DFT results

Q: What does DFT-r2SCAN give for Nb$_3$Co$_4$Ge$_4$ (Immm)?
A: The ρ$_{calc}$ is 8.827 g/cc, the mean nearest-neighbour distance is 2.421 Å, the a is 3.765 Å, the lattice constant b is 6.473 Å, the unit-cell parameter c is 12.43 Å and the average Nb-site bond length (first coordination sphere) is 2.749 Å.

Q: What does DFT-r2SCAN give for Y6GaSe2S3 (C2/m)?
A: The reflectance at 450 nm is 32 %, the reflectance at 550 nm is 33 %, the reflectance at 633 nm is 38 % and the reflectance at 650 nm is 38 %.

Q: What does DFT-r2SCAN give for YRhPt (Imma)?
A: The NN Rh–Rh separation is 2.67 Å, the minimum Rh–Pt interatomic distance is 2.68 Å and the minimum Y–Pt interatomic distance is 3.13 Å.

Q: What does DFT-PBEsol give for YNb$_{17}$C$_9$ (R3m)?
A: The electronic DOS in a window of about ±0.4 eV centered on the Fermi energy is 0.561 states/eV per atom.